Q: What does r²SCAN give for the (103) face of ZnIn2GeP4 [I-42m]?
A: The surface energy is 0.87 J m-2.

Task: estimate the r²SCAN result for the (100) face of PbB2Se4 [I422] (3.7 Å slab).
Answer: surface energy 0.32 J m-2

Q: What does HISS give for the (11-20) face of Ge5Si4C [R3m] (3.8 Å slab) (remark: doubtful: it includes the strain energy of another functional's geometry)?
A: The surface energy is 0.84 J m-2.

Task: estimate the HSE06 result for the (110) face of TiSnS3Se [Imm2] (5.0 Å slab) (remark: doubtful: it includes the strain energy of another functional's geometry).
Answer: surface energy 0.34 J m-2

Q: What does r²SCAN give for the (100) face of HfTaFe4 [F-43m] (top layer a half layer of Hf, then 2 Fe)?
A: The surface energy is 2.89 J m-2.

Task: estimate the r2SCAN+rVV10 result for the (0001) face of Ge2As2Se5 [P-3m1].
Answer: surface energy 0.16 J m-2

Task: estimate the r²SCAN result for the (111) face of MnFeCoNi [F-43m].
Answer: surface energy 2.53 J m-2

Task: estimate the r²SCAN result for the (10-2) face of ZnBeS2 [Cm].
Answer: surface energy 0.61 J m-2

Q: What does PBEsol give for the (110) face of Ta8Sn [I4/mmm] (6.9 Å slab)?
A: The surface energy is 3.09 J m-2.

Q: What does PBEsol give for the (10-10) surface of SrMgAl4 [P6/mmm] (12.0 Å film)?
A: The surface energy is 1.10 J m-2.

Task: estimate the r²SCAN result for the (010) face of Sr3In2As4 [C2/m] (8.7 Å slab).
Answer: surface energy 0.73 J m-2

Task: estimate the r²SCAN result for the (011) face of Ca2SmTaO6 [P21].
Answer: surface energy 1.34 J m-2

Q: What does r2SCAN+rVV10 give for the (001) face of C14H16CdN2O6S [C2/c] (top layer H, then 2 O)?
A: The surface energy is 0.25 J m-2.

Q: What does r²SCAN give for the (0001) face of NdZnSn [P63/mmc] (top layer a half layer of Nd, then Sn)?
A: The surface energy is 1.25 J m-2.

Task: estimate the r²SCAN result for the (22-3) face of ZnSiAsP [Cc].
Answer: surface energy 0.91 J m-2

Q: What does r²SCAN give for the (001) surface of Au3PSe4 [Pmn21] (remark: perhaps lowered by a distortion)?
A: The surface energy is 0.05 J m-2.